{"formula": "R-3m Sb2Te3(0001) on R-3m B(10-11)", "xc": "r2SCAN+rVV10", "d_min (film–substrate) [Å]": 2.29, "interfacial dipole [eV]": -0.69}
{"formula": "BaCa2Ga2", "sg": "I4/mmm", "xc": "r2SCAN meta-GGA", "reflectance at 450 nm [%]": 48, "reflectance at 550 nm [%]": 51, "reflectance at 633 nm [%]": 55, "reflectance at 650 nm [%]": 54}
{"formula": "Mn2GeIn", "sg": "P4/mmm", "xc": "DFT (PBEsol)", "crystal density [g/cm^3]": 8.720, "mean NN distance [Å]": 2.567, "cell parameter a [Å]": 2.903, "unit-cell edge length c [Å]": 6.717, "avg. NN distance at the In site (14 neighbors) [Å]": 2.940}
{"formula": "CaIrVO6", "sg": "C2/c", "xc": "r2SCAN meta-GGA", "electron effective mass m* [m_0]": 5.90}
{"formula": "CaTaO2N", "sg": "Pmc21", "xc": "Boltzmann equation in r2SCAN", "relative coherence contribution to the lattice thermal conductivity at room temperature (BTE, r2SCAN) [%]": 16.39, "κL anisotropy (max/min) at room temperature from the r²SCAN phonon BTE": 1.27, "r2SCAN BTE phonon thermal conductivity κph in the direction of poorest heat conduction at room temperature [W/m·K]": 3.34, "r2SCAN Boltzmann-equation mean phonon linewidth relative to frequency at room temperature [%]": 2.55, "mean phonon thermal conductivity at room temperature calculated with the r2SCAN functional [W/m·K]": 3.9}
{"formula": "SiNF7", "sg": "R3m", "xc": "HSE06+D3", "atomic volume [A^3/atom]": 18.3}
{"formula": "SrZnB2O5", "sg": "C2", "xc": "PBE0", "high-frequency relative permittivity": 2.73, "lowest optical phonon frequency at Γ [cm⁻¹]": 103, "highest zone-centre phonon wavenumber with the longitudinal-optical (LO) correction [cm⁻¹]": 1517}
{"formula": "PdGaCrO6", "sg": "P42nm", "xc": "r2SCAN meta-GGA", "Pd 4d orbital occupancy per atom": 7.8, "band center ε_4d − E_VBM of occupied Pd states [eV]": -4.10, "Ga 4s orbital occupancy per atom": 0.5, "band center ε_4s − E_VBM of occupied Ga states [eV]": -6.34, "Ga 4p orbital occupancy per atom": 0.7, "band center ε_4p − E_VBM of occupied Ga states [eV]": -4.60}
{"formula": "MgMn3Pd4", "sg": "Fmmm", "xc": "r2SCAN meta-GGA", "maximum spin moment within an atomic sphere [Bohr magnetons]": 4.16}
{"formula": "Pt7Ge", "sg": "Fm-3m", "xc": "GFN1-xTB (tight binding)", "remark": "without LO-TO splitting", "highest Γ-point phonon frequency [cm⁻¹]": 165}
{"formula": "La2RhGe3", "sg": "P6/mmm", "xc": "r2SCAN meta-GGA", "Ge 4s orbital occupancy per atom": 1.3, "occupied Ge 4s band centre relative to EF [eV]": -8.80, "Ge 4p orbital occupancy per atom": 2.8, "occupied Ge 4p band centre relative to EF [eV]": -2.88}
{"formula": "V3Ru", "sg": "Pm-3n", "xc": "HSE06 hybrid DFT", "average DOS within approximately ±0.2 eV of the Fermi level [states/eV per atom]": 0.522}
{"formula": "Fd-3m ZnRh2O4(110) with a F-43m ScPdSb(110) overlayer", "xc": "r2SCAN+rVV10 with HSE06 band edges", "barrier height for holes going from ScPdSb to ZnRh2O4 [eV]": 1.91, "barrier height for electrons going from ZnRh2O4 to ScPdSb [eV]": -0.626}
{"formula": "Cr3SnGe2", "sg": "P6/mmm", "xc": "TM", "average DOS within approximately ±0.2 eV of the Fermi level [states/eV per atom]": 0.849}
{"formula": "Ca2Al2O5", "sg": "Fmmm", "case": "p-type carriers", "xc": "r2SCAN with spin–orbit coupling", "Seebeck coefficient (1e+18 cm⁻³ doping, 300 K) [μV/K]": 590, "Seebeck coefficient (1e+19 cm⁻³ doping, 300 K) [μV/K]": 392, "Seebeck coefficient (1e+20 cm⁻³ doping, 300 K) [μV/K]": 194, "Seebeck coefficient (1e+21 cm⁻³ doping, 300 K) [μV/K]": 37}
{"formula": "Ba2CaBi2", "sg": "Cmc21", "case": "interstitial Bi", "xc": "r2SCAN+rVV10, against HSE06's band edges", "donor energy level below the bottom of the conduction band [eV]": 0.70, "defect acceptor level above the valence band edge [eV]": 0.66, "distance of the deepest charge transition level from the closer band edge [eV]": 0.66}
{"formula": "RhTe", "sg": "P21/c", "case": "NM calculation", "xc": "r2SCAN+rVV10", "crystal density [g/cm^3]": 9.51, "cohesive energy [eV atom⁻¹]": 4.57, "Fermi-level density of states [per eV per atom]": 0.451}
{"formula": "Mg3BN3", "sg": "P4/mmm", "case": "at 600 K", "xc": "r2SCAN meta-GGA", "phonon frequency at 50% of cumulative κ_lat (grain size 100 nm) [cm⁻¹]": 188, "phonon frequency at 90% of cumulative κ_lat (grain size 100 nm) [cm⁻¹]": 370}
{"formula": "15R-BaMnO3", "experiment": "BaMnO3 (hexagonal, P63/mmc): ordered moment 3 μB (for Mn, 1.8 K)", "xc": "r2SCAN+U", "maximum spin moment within an atomic sphere [Bohr magnetons]": 2.58}
{"formula": "2H-LiTaSe2", "xc": "r2SCAN meta-GGA", "B/G": 1.43, "longitudinal sound velocity [km/s]": 4.28, "shear sound velocity [km/s]": 2.57, "mean sound velocity vm [km/s]": 2.85, "Debye temperature [K]": 323, "glass limit of κ_lat [W/m·K]": 0.76}
{"formula": "InGa2N3", "sg": "Cmc21", "xc": "HSE06 hybrid DFT", "theoretical energy band gap [eV]": 2.20}
{"formula": "CuScTiS4", "sg": "Imma", "case": "p-type carriers", "xc": "r2SCAN with spin–orbit coupling", "remark": "The undoped crystal's own electrons and holes change the coefficient by 10 μV/K or more up to 10²⁰ per cm³ at 300 K, up to 10²⁰ at 600 K and up to 10²⁰ at 900 K, and the second set's often at heavier doping and lower temperature too. Those values hang on the overlap, and on giving electrons and holes the same relaxation time. r2SCAN can close a real gap. HSE06 gives these bands a gap of 0.34 eV", "Seebeck coefficient (1e+18 cm⁻³ doping, 600 K) [μV/K]": 34, "Seebeck coefficient (1e+19 cm⁻³ doping, 600 K) [μV/K]": 42, "Seebeck coefficient (1e+20 cm⁻³ doping, 600 K) [μV/K]": 105, "Seebeck coefficient (1e+21 cm⁻³ doping, 600 K) [μV/K]": 83}
{"formula": "Dion–Jacobson KCa2Nb3O10", "sg": "P21/m", "xc": "r2SCAN meta-GGA", "E_above_hull [meV per atom]": 10, "cohesive energy [eV atom⁻¹]": 6.35, "crystal density [g/cm^3]": 4.20}
{"formula": "Ru2Ir3", "sg": "C2/c", "xc": "r2SCAN meta-GGA", "formation energy from the elements [eV atom⁻¹]": -0.03}